Simulation summary

r²SCAN predicts that Mn2Ni3P (R-3m) has a largest spin moment within a sphere of 3.87 μB.